{"compound": "rock-salt ThC", "space_group": "Fm-3m", "method": "PBEsol", "cell volume [Å³]": 148.4, "number of formula units Z": 4}
{"compound": "α-SnO", "method": "r2SCAN+D3(BJ)", "unit cell volume (4 atoms) [Å³]": 68.90}
{"compound": "cubic CaBa2SeO6", "space_group": "Fm-3m, No. 225", "method": "HSE06", "volume of the conventional unit cell [Å³]": 548.4, "number of atoms in the cell": 40}
{"compound": "monoclinic Cu2UP2O10", "space_group": "C2/m, No. 12", "method": "r²SCAN", "unit cell volume [Å³]": 392.0, "number of formula units Z": 2}
{"compound": "tetragonal SnHfMg2O6", "space_group": "P4/mmm, No. 123", "method": "PBE", "unit cell volume [Å³]": 134.7, "number of atoms in the cell": 10}
{"compound": "orthorhombic CrCs2O4", "space_group": "Pnma, No. 62", "method": "optB86b-vdW", "unit cell volume [Å³]": 584.4, "number of atoms in the cell": 28}
{"compound": "orthorhombic Nb2N", "space_group": "Pnnm, No. 58", "method": "SevenNet-0 (machine-learned potential)", "unit-cell volume (Z = 2) [Å³]": 82.48, "volume per atom [Å³]": 13.75}
{"compound": "monoclinic Cu2B2S2TeSe", "space_group": "C2, No. 5", "method": "MACE-MPA-0 (machine-learned potential)", "volume of the unit cell [Å³]": 271.8, "number of formula units Z": 2, "volume per atom [Å³]": 16.99}
{"compound": "rhombohedral NaSbF6", "space_group": "R-3, No. 148", "method": "r²SCAN", "cell volume V (hexagonal axes) [Å³]": 362.6, "number of atoms in the cell": 24}
{"compound": "Ir2BeB2", "space_group": "I4/mmm", "method": "r²SCAN", "unit cell volume [Å³]": 108.8, "number of formula units Z": 2}
{"compound": "rhombohedral GaIn6N2Sb5", "space_group": "R3m, No. 160", "method": "MACE-MPA-0 (machine-learned potential)", "unit cell volume (hexagonal axes) [Å³]": 1232, "number of atoms in the cell": 42}
{"compound": "cubic TaBaO3", "space_group": "Pm-3m, No. 221", "method": "PET-MAD-S 1.6 (machine-learned potential)", "volume of the conventional unit cell (5 atoms) [Å³]": 68.23}
{"compound": "TaCu3", "space_group": "P63/mmc", "method": "LDA", "conventional cell volume (Z = 2) [Å³]": 100.9}
{"compound": "tetragonal ZnLa2SiO6", "space_group": "P4/mmm, No. 123", "method": "PBEsol", "volume of the unit cell (10 atoms) [Å³]": 111.5}
{"compound": "monoclinic CuVCl2F", "space_group": "P2/m, No. 10", "method": "PET-OMat-S (machine-learned potential)", "remark": "not the ground state", "unit cell volume [Å³]": 95.09, "number of atoms in the cell": 5}
{"compound": "cubic SnTiBa2O6", "space_group": "Fm-3m, No. 225", "method": "PET-MAD-S 1.6+D3(BJ) (machine-learned potential)", "unit cell volume (Z = 4) [Å³]": 531.9}
{"compound": "monoclinic V2LiNaSe3S", "space_group": "C2/m, No. 12", "method": "r²SCAN", "volume of the unit cell [Å³]": 554.2, "number of atoms in the cell": 32, "volume per atom [Å³]": 17.32}
{"compound": "MgBeZn2Te4", "space_group": "P3m1", "method": "r²SCAN", "unit cell volume (8 atoms) [Å³]": 226.7}
{"compound": "monoclinic SnO2", "space_group": "C2/c, No. 15", "method": "rigid-ion Morse (force field)", "cell volume [Å³]": 402.5, "number of atoms in the cell": 24, "volume per atom [Å³]": 16.77}
{"compound": "trigonal NbLiNaS2", "space_group": "P3m1, No. 156", "method": "vdW-DF-cx", "cell volume V (Z = 1) [Å³]": 97.85}
{"compound": "monoclinic AlGa2InO6", "space_group": "Cm, No. 8", "method": "MACE-MPA-0 (machine-learned potential)", "volume of the conventional unit cell [Å³]": 231.8, "number of formula units Z": 2}
{"compound": "cubic Zn3Li4KF12", "space_group": "Im-3, No. 204", "method": "r²SCAN", "volume of the unit cell (Z = 2) [Å³]": 415.6, "volume per atom [Å³]": 10.39}
{"compound": "rhombohedral Hg2Ti5C3", "space_group": "R-3m, No. 166", "method": "r²SCAN", "cell volume V (hexagonal axes, 30 atoms) [Å³]": 414.0}
{"compound": "KAuCdS2", "space_group": "P2/c", "method": "PBEsol", "conventional cell volume (10 atoms) [Å³]": 253.5}